Simulation summary

compound  space group  method  result
Rh3Ti5  Im-3m  r²SCAN  mean Bader charge on titanium atoms 1.08 e; mean Bader charge on rhodium atoms -1.79 e
V5Ni4Pt  P4/mmm  r²SCAN  mean Bader charge on vanadium atoms 0.88 e; mean Bader charge on nickel atoms -0.84 e; mean Bader charge on platinum atoms -1.03 e